DFT results

| Compound | Symmetry | Theory | Remark | Result | measured |
|---|---|---|---|---|---|
| Ga3PAs2 | No. 25 | PBEsol | without LO-TO splitting | highest-frequency Γ mode without LO–TO splitting 359 cm^-1 | - |
| CuIn5S8 | P-42m | r²SCAN | - | density 4.26 g/cm^3; formation energy ΔEcp relative to the most competing phases 38 meV/atom; atomisation energy per atom 3.52 eV per atom | Cu0.5In2.5S4 (alloy, spinel, Fd-3m): density 4.85 g/cm³ (X-ray density) |